First-principles data

formula	space group	functional	result
Hf1 In2	P4/mmm	DFT-PBEsol	formation energy from the elements -0.13 eV atom⁻¹
Li7CmO6	P1	DFT-r2SCAN	site-projected magnetic moment of curium 4.97 μ_B